DFT results

C5Nb3Si3 (Cm) was studied in DFT (PBEsol), where its volume of the unit cell equals 231.4 Å³ and its number of atoms in the cell equals 22.
CsNdS2 (P6_3/mmc) was studied in Hartree-Fock, where its unit-cell volume equals 277.6 Å³, its number of atoms in the cell equals 8 and its volume per atom equals 34.70 Å³.
K3WN3 (Cmcm) was studied in DFT (r2SCAN), where its cell volume V equals 556.1 Å³ and its number of formula units Z equals 4.
As4BaRh6 (I4/mmm) was studied in DFT (r2SCAN), where its cell volume V equals 397.1 Å³ and its number of formula units Z equals 2.
Within DFT (r2SCAN), MnRuTe (F-43m) is found to have a unit cell volume (Z = 4) of 225.4 Å³.
Within B3LYP, Y4BiIn3(AsO4)8 (I-42m) is found to have a unit cell volume (Z = 2) of 1268 Å³.
Te8WZr3 (Imm2) was studied in optB88-vdW, where its unit cell volume (Z = 2) equals 740.2 Å³.
C2TaV (P-6m2) was studied in DFT (r2SCAN), where its unit cell volume (4 atoms) equals 47.62 Å³.
Within r²SCAN+SOC, Br4Cs2F2GeSn (Pm) is found to have a unit cell volume of 310.6 Å³ and a number of formula units Z of 1.
Lu4S5 (I4/m) was studied in DFT (PBEsol), where its volume of the conventional unit cell equals 370.6 Å³ and its number of atoms in the cell equals 18.
Within DFT (r2SCAN), Co2RuTa (P4/mmm) is found to have a conventional cell volume of 52.40 Å³ and a number of atoms in the cell of 4.
Within r²SCAN+SOC, MoSi2-type AlAu2 (I4/mmm) is found to have a volume of the unit cell of 97.64 Å³ and a number of atoms in the cell of 6.